Calculated properties

Calculations on threefold vacancy in HfO2, 5 nm on 3.25 nm of SiO2 with VASP (HSE06 single points, Freysoldt) yield a binding energy of 0.000 eV, a memory window of 4.82 V, a log10 of the retention time in seconds of 7.15 and a base-10 logarithm of the erase time t_erase in s of -0.0150.